Calculations on PbSnHgTe3 (space group Imm2) with DFT (PBEsol) yield a unit cell volume of 362.9 Å³ and a number of formula units Z of 2.
Calculations on nickel digermanide (NiGe2) (space group C2/m) with SG4 yield a unit cell volume (Z = 4) of 176.5 Å³.
Calculations on Zr7N8 (space group C2/m) with r2SCAN+rVV10 yield a unit cell volume (30 atoms) of 377.1 Å³.
Calculations on ZnPtF6 (space group R-3) with vdW-DF-C09 yield a unit cell volume (hexagonal axes, Z = 3) of 284.0 Å³.
Calculations on La2NiCuAs2 (space group P-6m2) with r2SCAN meta-GGA yield a unit cell volume (6 atoms) of 126.6 Å³ and a volume per atom of 21.09 Å³.
With r2SCAN meta-GGA, we obtain for niobium monofluoride (NbF) (space group P-1) a unit cell volume (Z = 40) of 1194 Å³ and a volume per atom of 14.93 Å³.
With r2SCAN meta-GGA, we obtain for LiMoBeB2 (space group I-4m2) a unit cell volume (10 atoms) of 86.80 Å³ and a volume per atom of 8.680 Å³.
Calculations on FeCo3Al4 (space group P4/mmm) with r2SCAN meta-GGA yield a unit cell volume of 92.48 Å³ and a number of atoms in the cell of 8.
Calculations on ScLiO2 (space group P63/mmc) with optB88-vdW yield a unit cell volume of 101.2 Å³ and a number of formula units Z of 2.
Calculations on ScMo2O6 (space group P42/mnm) with r2SCAN meta-GGA yield a unit cell volume (18 atoms) of 206.8 Å³.
Calculations on ordered YBr1.5Cl1.5 (space group R3) with r2SCAN+rVV10 yield a unit cell volume (hexagonal axes, 24 atoms) of 772.3 Å³.
Calculations on HfAgB (space group Cmcm) with r2SCAN meta-GGA yield a unit cell volume (12 atoms) of 168.1 Å³.
Calculations on ScAlTiO5 (space group Pnnm) with r2SCAN meta-GGA yield a unit cell volume of 419.2 Å³ and a number of atoms in the cell of 32.
With MACE-MPA-0+D3(BJ) (machine-learned potential), we obtain for Ga2Al2TeSe5 (space group Cm) a unit cell volume of 476.2 Å³, a number of formula units Z of 2 and a volume per atom of 23.81 Å³.
Calculations on HfPdNiAl (space group P-6m2) with DFT (PBEsol) yield a unit cell volume of 122.8 Å³ and a number of atoms in the cell of 8.
With PET-OMat-S (machine-learned potential), we obtain for Mn2C (space group Pnnm) a unit cell volume (Z = 2) of 58.15 Å³.